## tetragonal AuHf2 (I4/mmm, #139)
r²SCAN results
E_hull: 0.0 meV/atom
cohesive energy per atom: 5.84 eV per atom
density of states at the Fermi energy: 0.28 per eV per atom
Sommerfeld parameter γ from the bare DOS at E_F: 2.01 mJ/(mol K²)
ρ: 15.11 g/cm^3
DFT+SOC formation energy: -0.478 eV per atom